Computed values

## Sc$_{3}$In$_{2}$YN$_{6}$ in No. 10
PET-OMAD-S (machine-learned potential) results
cell volume V (12 atoms): 146.3 Å³

## BaSnZrNbO$_{6}$ in No. 99
DFT (LDA) results
cell volume V: 136.0 Å³
number of formula units Z: 1

## Li$_{2}$Ga in No. 63
hybrid DFT (HSE06) results
cell volume V (12 atoms): 184.5 Å³

## Ta$_{10}$Ge$_{6}$C in No. 162
DFT (r2SCAN) results
cell volume V: 266.6 Å³
number of formula units Z: 1

## Rb$_{2}$CdPbTe$_{4}$ in No. 121
DFT-PBEsol results
cell volume V: 566.5 Å³
number of atoms in the cell: 16
volume per atom: 35.41 Å³

## KAlSiO$_{4}$ in No. 173
DFT (r2SCAN) results
cell volume V: 603.5 Å³
number of formula units Z: 6

## YScAl$_{2}$N$_{4}$ in No. 119
DFT (r2SCAN) results
cell volume V (16 atoms): 175.6 Å³
volume per atom: 10.98 Å³

## CsFe3(SeO3)2F6 in P-3m1
r2SCAN+U results
cell volume V (18 atoms): 275.8 Å³

## Ca$_{4}$GeS$_{5}$ in No. 79
DFT (r2SCAN) results
cell volume V (20 atoms): 456.4 Å³

## ZrSnSe$_{4}$ in No. 115
DFT-PBE results
cell volume V (6 atoms): 154.4 Å³

## rock-salt gallium(III) arsenide in No. 225
PBE+D4 results
cell volume V (Z = 4): 149.3 Å³

## Cd$_{5}$S$_{4}$Te in No. 160
DFT-PBEsol results
cell volume V (hexagonal axes): 792.6 Å³
number of formula units Z: 3

## HfReS2Te2 in Imm2
PET-MAD-S 1.6 (machine-learned potential) results
cell volume V: 590.2 Å³
number of formula units Z: 4
volume per atom: 24.59 Å³

## Gd$_{2}$H$_{4}$S in No. 166
DFT (r2SCAN) results
cell volume V (hexagonal axes, 21 atoms): 259.3 Å³
volume per atom: 12.35 Å³

## Y$_{3}$C in No. 164
r2SCAN+D4 results
cell volume V: 102.7 Å³
number of formula units Z: 1
volume per atom: 25.68 Å³

## L12 VPd$_{3}$
DFT-PBEsol results
cell volume V: 56.49 Å³
number of atoms in the cell: 4